Compound & Symmetry & Method & Result \\
\hline
Al3InPAsSb2 & Amm2 & DFT-HSE06 & cell volume 425.7 Å³; number of atoms in the cell 16; volume per atom 26.61 Å³ \\
orthorhombic BaBr2 & Pnma & DFT-PBEsol & cell volume (Z = 4) 392.9 Å³ \\
cadmium hafnium tin oxide (Cd2HfSnO6) & R3 & DFT-PBEsol & cell volume (hexagonal axes) 375.6 Å³; number of atoms in the cell 30; volume per atom 12.52 Å³ \\
Cu4BiSb3S8 & Pm & DFT-PBEsol & unit-cell volume (16 atoms) 324.4 Å³ \\
Mg3V2O8 (magnesium orthovanadate) & R-3m & DFT-r2SCAN & unit-cell volume (hexagonal axes, Z = 3) 426.7 Å³; volume per atom 10.94 Å³ \\
Fe-Co-Pt compound Fe5Co2Pt3 & P4/mmm & DFT-PBE & unit cell volume (Z = 1) 130.4 Å³ \\
thorium molybdenum boride (ThMoB4) & Cmmm & DFT-r2SCAN & unit cell volume (Z = 4) 273.4 Å³ \\
BaSr2Po3 & P-3m1 & r²SCAN+rVV10 & volume of the conventional unit cell (Z = 1) 248.9 Å³ \\